Calculated properties

Sr3SiO [Pnma] by r2SCAN+SOC (remark: The undoped crystal's own electrons and holes change the coefficient by 10 μV/K or more up to 10¹⁸ per cm³ at 600 K and up to 10¹⁹ at 900 K, and the second set's often at heavier doping and lower temperature too. Those values hang on the gap, and on giving electrons and holes the same relaxation time. r2SCAN usually makes a gap too narrow. HSE06 gives these bands a gap of 0.71 eV) => undoped conductivity σ along lattice vector c divided by scattering time τ at 300 K 6e-05 ×10¹⁸ per Ω m s, undoped conductivity σ along lattice vector c divided by scattering time τ at 600 K 0.029 ×10¹⁸ per Ω m s, undoped conductivity σ along lattice vector c divided by scattering time τ at 900 K 0.30 ×10¹⁸ per Ω m s
AmFeSrKO6 [F-43m] by r2SCAN+U => electron effective mass for density of states calculations 5.7 m_e, effective conduction band density of states (300 K) 3.4e+20 cm^-3, energy difference from the first conduction band to the next with the same spin 0.60 eV, ΔE from CBM to opposite-spin CBM 1.56 eV, effective mass (holes) 5.1 m_e, mh* (DOS) 9.3 m_e
La4SiPTe2 [P2/m] by r2SCAN+rVV10 => reflectivity at 450 nm 33 %, reflectivity at 550 nm 29 %, reflectivity at 633 nm 26 %, reflectivity at 650 nm 26 %
ordered Mg0.2Cd0.8S [I-4] by r2SCAN's bands fitted to HSE06's (with spin-orbit coupling) => energy gap Eg of the band structure used, at the HSE06+SOC level 2.57 eV
Zr4Sr3BaO12 (010) surface [Pm], terminated by 2 O, with 2 Zr beneath, from the bulk band edges by r²SCAN => E_vac − E_CBM 1.67 eV
Bi2AcLi2Na [P-3m1] by B1WC => volume per atom 26.5 Å³/atom
Cd3ZnBa [I4mm], on the lattice of BaZnIn3 by HSE06 => density of states N(E) averaged over approximately EF ± 0.2 eV 0.631 states/eV per atom
antiperovskite ZnCo3C, point defect Cd_Zn, 12.5% Cd by HSE06 (remark: doubtful: the cell isn't fully relaxed) => density of states N(E) averaged over approximately EF ± 0.4 eV 0.156 states/eV per atom, spin polarization near the Fermi level -23.64 %, cell spin magnetic moment 44.7 μ_B, max. atomic spin moment ms 1.955 μ_B
InPt2Y2 (110) surface [P4/mbm], terminated by 2 In, with Y beneath by r²SCAN => workfunction 4.17 eV
Al2Ba3P4 [C2/c], mobile electrons by HSE06+SOC => maximum power factor per unit relaxation time (PF/τ) at 300 K 8.8 ×10¹⁰ W/(m K² s), maximum power factor per unit relaxation time (PF/τ) at 600 K 24 ×10¹⁰ W/(m K² s), maximum power factor per unit relaxation time (PF/τ) at 900 K 34 ×10¹⁰ W/(m K² s)
Sn8Cd7AgSb8As8 [P1] by r2SCAN+rVV10 => volume per atom 30.8 Å³/atom
HgNa2SiSe4 [I-42m] by r²SCAN => calculated energy band gap 1.00 eV